Computed values

r2SCAN+U gives PbIn2NpBr8 (P2/m) a mean Bader charge (Pb) of 1.23 e, a mean Bader charge (In) of 0.78 e, a mean Bader charge (Np) of 2.15 e and a mean Bader charge (Br) of -0.62 e.